Simulation summary

Formula; Space group; System; Method; Result
Ca₄PBr₅; C2/m; -; DFT-PBEsol; "lowest optical phonon at the zone centre (negative if imaginary) 41.98 cm⁻¹; mean electronic relative permittivity 4.031; long-wavelength refractive index (mean over directions) 2.008"
NaCuNpSe3; Cmcm; -; hybrid DFT (HSE06); calculated band gap 1.76 eV
Rh2AgGe; P4/mmm; -; DFT (r2SCAN); lowest optical phonon at the zone centre (negative if imaginary) 49.87 cm⁻¹
KDyS₂; R3̄m; N_S, under the most favorable growth conditions for the defect; r2SCAN+rVV10 with HSE06 band edges; formation energy with Fermi level in mid gap 1.53 eV